* interface between Au(111) and scheelite-type BaWO$_{4}$(101): r2SCAN+rVV10 (remark: this method failed a lab check: a work of adhesion's change between two substrates) interfacial cleavage energy 0.460 J/m², W$_{adh}$ (upper limit 2 × metal surface energy) 0.460 J/m², wetting angle 129 °
* CsZnInCl$_{4}$ (space group P2$_{1}$/m, No. 11): r2SCAN+rVV10 formation energy from the elements -1.62 eV/atom
* KAlF$_{4}$ (potassium tetrafluoroaluminate) (space group P4/mmm, No. 123), conduction-band electrons: HSE06 with spin–orbit coupling 600 K Seebeck coefficient when doped to 1e+18 carriers per cubic centimeter -506 μV K⁻¹, 600 K Seebeck coefficient when doped to 1e+19 carriers per cubic centimeter -310 μV K⁻¹, 600 K Seebeck coefficient when doped to 1e+20 carriers per cubic centimeter -133 μV K⁻¹
* Na2Ni(SeO4)2·2H2O (space group P-1): r2SCAN+U electron DOS effective mass 0.56 m0, conduction band effective density of states N$_{c}$ at 300 K 1.1e+19 per cm³, energy of the next same-spin conduction band above the lowest conduction band 0.36 eV, m$_{h}$* 8.6 m0, hole density-of-states effective mass 11 m0, effective density of states for holes at T = 300 K 9.3e+20 per cm³